BaMnO(BO3) (space group No. 62) by DFT-HSE06 => theoretical smallest direct gap 3.43 eV
CaFe2O4-type SrY2O4, Mg-for-Y substitution (Mg_{Y}), direct coordinates 0.08 0.25 0.39, Wyckoff symbol 4c by r²SCAN with HSE06 band edges => (0/-1) thermodynamic transition level above the valence band edge 1.09 eV, (0/-1) thermodynamic transition level below the conduction band edge 4.21 eV
CdZn3Al8S16 (space group R3m) by DFT-r2SCAN => Cd 4d orbital occupancy per atom 10, mean energy of the filled cadmium 4d states measured from the valence band edge -7.72 eV, Zn 3d orbital occupancy per atom 10, mean energy of the filled zinc 3d states measured from the valence band edge -6.13 eV, Al 3p orbital occupancy per atom 1.7, S 3p orbital occupancy per atom 4.8
alpha-Zr (space group P63/mmc) by DFT-r2SCAN => rms displacement of Zr along c at 298 K 0.084 Å, u_rms of Zr perpendicular to c at 298 K 0.089 Å
TiNi3Si2 (space group No. 12) by DFT-PBEsol => average volume per atom 12.2 Å3/atom
CaMg2As2(0001) [P-3m1] grown on ZrSe2(0001) [P-3m1] by r²SCAN+rVV10 with HSE06 band edges => valence-band edge of CaMg2As2 above that of ZrSe2 0.619 eV, conduction-band edge of CaMg2As2 above that of ZrSe2 1.62 eV
BaAu2SnSe4 (space group No. 20) by r²SCAN+rVV10 => mean Ba Bader volume 28.1 Å3, mean Au Bader volume 26.4 Å3, mean Sn Bader volume 20.2 Å3, mean Se Bader volume 30.8 Å3
BaBe2N2 (space group No. 140), at a temperature of 300 K by DFT-r2SCAN => lattice contribution to the thermal conductivity along a within one grain of size 100 nm 13 W/m·K, intragrain lattice thermal conductivity along b for a grain size of 100 nm 13 W/m·K, c-axis lattice thermal conductivity of a single 100 nm grain 3.8 W/m·K
Al5As3Se3 (space group No. 25), at a temperature of 600 K by DFT-r2SCAN => frequency at 50% cumulative lattice thermal conductivity 58 1/cm, frequency at 90% cumulative lattice thermal conductivity 128 1/cm
Ca4Pu3RuN8 (space group No. 166) by DFT-r2SCAN => electronic DOS at the Fermi energy 0.24 per eV per atom
FrAg2CuS2 (space group No. 12) by GAM => average volume per atom 34.1 Å3/atom
PbHClF2 (space group P21/m) by DFT-r2SCAN => E above hull 0.0 meV/atom, E_coh per atom 3.52 eV/atom, density 6.03 g/cm3, heat of formation with spin-orbit effects included -1.806 eV/atom
NaInI2 (space group No. 160) by r²SCAN + spin-orbit coupling => hole-band spin splitting 0.00 meV, conduction band spin-splitting energy 87 meV
SrMg11Ag (space group No. 12), (110) slab, top layer Mg, then Mg3Ag by DFT-r2SCAN => work function 3.72 eV
CaIrIn6 (space group No. 123) by DFT-r2SCAN => free-carrier plasma frequency 5.07 eV, Fermi velocity v_F (rms) 8.62 ×10⁵ m/s, electrical resistivity times electron MFP 17.1 ×10⁻¹⁶ Ω m², plasma frequency along the direction where it is lowest 5.02 eV, ω_p,max 5.09 eV, resistivity–mean free path product along the best axis 16.3 ×10⁻¹⁶ Ω m²
F-43m SiC(110) on Pa-3 SrN2O6(110) by r²SCAN+rVV10 => ideal work of separation (W_sep) 1.17 J/m², shortest film–substrate distance 1.49 Å, interface dipole barrier 1.53 eV